Co2ZnSn in Fm-3m; DFT-PBEsol; bulk modulus 176 GPa